{"compound": "pyrite-type PdS2", "space_group": "Pa-3", "method": "DFT (PBEsol)", "unit cell volume [Å³]": 200.2, "number of atoms in the cell": 12, "volume per atom [Å³]": 16.68}
{"compound": "TiFe2Ga", "space_group": "Fm-3m", "method": "r2SCAN meta-GGA", "remark": "doubtful", "unit cell volume (Z = 4) [Å³]": 212.0}
{"compound": "CrB-type calcium monosilicide", "space_group": "Cmcm", "method": "DFT (PBEsol)", "unit cell volume (Z = 4) [Å³]": 185.0}
{"compound": "Ta₂RuAl", "space_group": "Immm", "method": "WC", "unit cell volume [Å³]": 126.3, "number of atoms in the cell": 8}
{"compound": "cadmium bromide", "space_group": "R3̄m", "method": "r2SCAN+D4", "unit cell volume (hexagonal axes, 18 atoms) [Å³]": 527.4}
{"compound": "Mg₆PbO₈", "space_group": "Fm3̄m", "method": "DFT (PBEsol)", "unit cell volume (Z = 4) [Å³]": 640.3, "volume per atom [Å³]": 10.67}
{"compound": "SrPbLa₈Si₆O₂₆", "space_group": "P3", "method": "r2SCAN meta-GGA", "unit cell volume (Z = 1) [Å³]": 593.9}
{"compound": "beta-quartz silica", "method": "non-SCC DFTB (tight binding)", "unit cell volume [Å³]": 117.2, "number of formula units Z": 3}
{"compound": "tetratitanium heptoxide", "space_group": "P1̄", "method": "PBE0", "unit cell volume [Å³]": 234.3, "number of atoms in the cell": 22}
{"compound": "SrAl2As2", "space_group": "P63/mmc", "method": "PET-OMAD-S (machine-learned potential)", "unit cell volume [Å³]": 243.5, "number of atoms in the cell": 10}
{"compound": "antifluorite Na2Se", "space_group": "Fm-3m", "method": "DFT (PBEsol)", "unit cell volume [Å³]": 311.4, "number of formula units Z": 4, "volume per atom [Å³]": 25.95}
{"compound": "manganese telluride", "space_group": "R3̄m", "method": "DFT (PBE)", "unit cell volume (hexagonal axes, 6 atoms) [Å³]": 144.8, "volume per atom [Å³]": 24.13}
{"compound": "SrSb2O(BO3)2", "space_group": "P63/m", "method": "r2SCAN+rVV10", "unit cell volume (Z = 6) [Å³]": 935.3}
{"compound": "Cs₄Cu₃F₁₀", "space_group": "C2/m", "method": "r2SCAN+U+rVV10", "unit cell volume (34 atoms) [Å³]": 601.5}
{"compound": "Pb2FeMoO6", "space_group": "C2/m", "method": "PBE+U", "unit cell volume [Å³]": 260.6, "number of formula units Z": 2, "volume per atom [Å³]": 13.03}
{"compound": "ZrSnSe₄", "space_group": "P1̄", "method": "vdW-DF-C09", "unit cell volume (6 atoms) [Å³]": 152.8}